DFT results

With DFT-r2SCAN, we obtain for Sr2RhAg3Sn4 (P-4m2) an interband ε2 (0.5 eV) of 46, an interband ε2 (0.75 eV) of 49, an interband ε2 (1 eV) of 37, an interband ε2 (1.25 eV) of 21, an interband ε2 (1.5 eV) of 15 and an interband ε2 (2 eV) of 7.7. Calculations on stannous selenide (Fmm2) with r²SCAN+rVV10 yield an interband ε2 (3 eV) of 19 and an interband ε2 (5 eV) of 5.6.